Simulation summary

Crystal, Space group, Functional, Result
Al2NP, P-6m2, LDA, cell volume (4 atoms) 76.22 Å³
rubidium zinc chloride, I4/mmm, vdW-DF-cx, cell volume 384.0 Å³; number of atoms in the cell 14
SbSnY2, R-3m, r²SCAN, "cell volume (hexagonal axes, Z = 3) 359.8 Å³; volume per atom 29.98 Å³"
dizirconium silicide, I4/mcm, r²SCAN, cell volume (12 atoms) 232.8 Å³
MgS4Se3Y4, Cm, r²SCAN, cell volume (Z = 2) 625.4 Å³; volume per atom 26.06 Å³
krypton, Fm-3m, LDA, cell volume 151.1 Å³; number of atoms in the cell 4; volume per atom 37.78 Å³
theta-tantalum(III) nitride, P-6m2, LDA, cell volume (Z = 1) 20.79 Å³; volume per atom 10.40 Å³
AlBCs2H8O8, P4/n, r²SCAN, cell volume 474.8 Å³; number of atoms in the cell 40
CaF2P2Pt3, C2/m, r²SCAN, cell volume (160 atoms) 2499 Å³; volume per atom 15.62 Å³
O3RuY, Pnma, r²SCAN, cell volume (Z = 4) 228.5 Å³
In2N4ScY, C2, GGA-PBE, cell volume 420.3 Å³; number of atoms in the cell 32
copper aluminium ditelluride, Amm2, LDA, cell volume 193.7 Å³; number of formula units Z 2
W, Im-3m, LAK, cell volume 32.31 Å³; number of atoms in the cell 2; volume per atom 16.16 Å³
Cu3Po3SeTa, Cm, r²SCAN, cell volume (16 atoms) 436.5 Å³
Hf2N3Y, P-3m1, AM05+SOC, cell volume 72.61 Å³; number of formula units Z 1
TaInS2, P-6m2, GGA-PBEsol, cell volume (Z = 1) 81.01 Å³
ZrS2, P21/c, GFN1-xTB (tight binding), cell volume 253.1 Å³; number of formula units Z 4
ordered ReS1.5Te0.5, P3m1, PBE+D3(BJ), cell volume 111.8 Å³; number of atoms in the cell 6
KZn13, Fm-3c, r²SCAN, cell volume (Z = 8) 1792 Å³
InMgRhTi, F-43m, PET-OMAD-S (machine-learned potential), cell volume 262.4 Å³; number of formula units Z 4
As4SO7, P-1, HSE06+D3, cell volume (24 atoms) 418.8 Å³
Fe4Ge3La4Si5, Cm, GGA-PBEsol, cell volume 571.2 Å³; number of atoms in the cell 32
ZrN, P-62m, optB88-vdW, cell volume (6 atoms) 79.64 Å³; volume per atom 13.27 Å³
C24H28N2O6, P-1, r2SCAN+rVV10, cell volume 520.8 Å³; number of atoms in the cell 60